Calculated properties

r2SCAN meta-GGA gives B2 C1 Th1 [R3̄m, #166] a cell volume V (hexagonal axes, 36 atoms) of 446.4 Å³ and a volume per atom of 12.40 Å³.
PET-MAD-S 1.6 (machine-learned potential) predicts that Pb1 S2 Zn1 [I4̄2d, #122] has a cell volume V (16 atoms) of 376.1 Å³ and a volume per atom of 23.50 Å³.
r2SCANh gives As1 In3 Se3 [Pmm2, #25] a cell volume V of 209.2 Å³ and a number of atoms in the cell of 7.
MACE-MPA-0+D3(BJ) (machine-learned potential) predicts that LiCaAs [P4/nmm] has a cell volume V of 119.5 Å³, a number of formula units Z of 2 and a volume per atom of 19.92 Å³.
PW91 predicts that Ga4 Mg1 O8 Zn1 [F4̄3m, #216] has a cell volume V (56 atoms) of 607.7 Å³.
r2SCAN+D3(BJ) gives C₁₈H₈Se₄ [P2₁/c, #14] a cell volume V (120 atoms) of 1512 Å³.
PET-OMat-S (machine-learned potential) predicts that In1 Ir1 Y1 [C2/m, #12] (remark: doubtful: it relaxed to a cell whose proportions differ from the given one's by over 8%) has a cell volume V (12 atoms) of 275.3 Å³ and a volume per atom of 22.94 Å³.
r2SCAN meta-GGA predicts that Co1 Cr1 Ti2 [P4/mmm, #123] has a cell volume V of 52.97 Å³, a number of formula units Z of 1 and a volume per atom of 13.24 Å³.
rVV10 predicts that Cd1 I4 Pb1 [C2/m, #12] has a cell volume V of 478.3 Å³ and a number of atoms in the cell of 12.
DFT (PBEsol) gives V4ZnC3 [P63/mmc] a cell volume V (16 atoms) of 162.8 Å³.
DFT (PBEsol) predicts that IrAl3 [Pmm2] has a cell volume V (4 atoms) of 57.35 Å³.
AM05 predicts that ordered Sn₀.₂₅Si₀.₇₅ [P4̄m2, #115] has a cell volume V of 94.30 Å³ and a number of atoms in the cell of 4.